Q: What does r2SCAN+U+rVV10 give for CsCdVBr6 [C2]?
A: The Curie Weiss temperature is -3.3 K.

Task: estimate the r2SCAN result for Sr₃Gd₄O₉ [R3, rhombohedral].
Answer: Curie Weiss temperature -4.7 K

Task: estimate the r2SCAN result for CuInTeO₆ [P4₂nm, tetragonal].
Answer: Curie Weiss temperature -49 K

Q: What does r2SCAN give for Na₉GdSi₄S₁₂ [C2, monoclinic]?
A: The Curie Weiss temperature is -0.18 K.

Task: estimate the r2SCAN+U result for Ba₃V(BO₃)₃ [R3̄, rhombohedral].
Answer: Curie Weiss temperature 5.8 K

Task: estimate the r2SCAN result for BaVTeO6 [P-31c].
Answer: Curie Weiss temperature -56 K

Q: What does r2SCAN+rVV10 give for Cs₂HgTaBr₆ [Pmmn, orthorhombic]?
A: The Curie Weiss temperature is -1.0 K.

Q: What does r2SCAN+rVV10 give for KMnPaSe₄ [P2₁/m, monoclinic] (remark: Some of its fitted couplings may be false, so none of these values can be relied on)?
A: The Curie Weiss temperature is -1.4 K.

Q: What does r2SCAN+U give for TlNiInF₆ [P312, trigonal]?
A: The Curie Weiss temperature is -0.99 K.

Task: estimate the r2SCAN result for Rb₂Zn₃RuF₁₂ [R3̄m, rhombohedral].
Answer: Curie Weiss temperature -0.84 K

Q: What does r2SCAN+U give for SrNiF₄ [I4/mcm, tetragonal]?
A: The Curie Weiss temperature is 6.0 K.

Task: estimate the r2SCAN+U result for CaNiPdO₄ [Imma, orthorhombic].
Answer: Curie Weiss temperature 5.8 K